With r2SCAN meta-GGA, we obtain for Vac_C⁰ (site 5 of 6) in Nb₃WSi₂C₆ (space group P3m1) (36 atoms/cell) an average DOS within approximately ±0.4 eV of the Fermi level of 0.417 states/eV per atom.
Calculations on amorphous Ge31Si13In12Se44 with r2SCAN meta-GGA (remark: a learned potential made the glass) yield a low-frequency dielectric constant of 20.171.
With r2SCAN meta-GGA, we obtain for V5Mn4Rh (space group P4/mmm) an electric field gradient Vzz at Rh of -1.63 ×10²¹ V/m² and a Rh quadrupolar asymmetry parameter ηQ of 0.00.
Calculations on Ba₂GaBi₄ (space group I4/mmm) with r2SCAN+rVV10 yield a spectral width of the hyperbolic regime of 0.00 eV and an average interband dielectric loss factor ε″ over the 800–2500 nm band of 26.